With LDA, we obtain for the indium gallium selenide InGa3Se4 [#156] a volume of the unit cell of 195.6 Å³ and a number of formula units Z of 1.
With PET-OMat-S (machine-learned potential), we obtain for the Cr-Tl compound Cr2Tl [#139] a cell volume of 100.4 Å³ and a number of formula units Z of 2.
Calculations on the magnesium zinc telluride MgZnTe2 [#156] with PET-OMat-S (machine-learned potential) yield a unit-cell volume of 128.3 Å³ and a number of formula units Z of 1.
Calculations on Ag2ZnSiSSe3 [#8] with PET-OMat-S (machine-learned potential) yield a unit cell volume of 383.2 Å³, a number of formula units Z of 2 and a volume per atom of 23.95 Å³.
With SevenNet-l3i5 (machine-learned potential), we obtain for the Pt-Cu compound Pt3Cu5 [#99] a volume of the conventional unit cell of 106.9 Å³, a number of formula units Z of 1 and a volume per atom of 13.36 Å³.
With r²SCAN+rVV10, we obtain for the Zr-Ni-Ga compound ZrNi4Ga [#216] a volume of the conventional unit cell (24 atoms) of 302.0 Å³.
Calculations on the tantalum sulfide TaS2 [#166] with LDA yield a unit cell volume (hexagonal axes) of 167.9 Å³, a number of formula units Z of 3 and a volume per atom of 18.66 Å³.
With r2SCAN, we obtain for Zn2SiO4 [I-42d] a cell volume of 318.3 Å³ and a number of formula units Z of 4.